Computed values

Rb2CaBrCl3 in Immm | r2SCAN+rVV10 | energy above the ground-state hull: 59 meV/atom | atomization energy per atom: 3.73 eV/atom | crystal density: 2.73 g/cc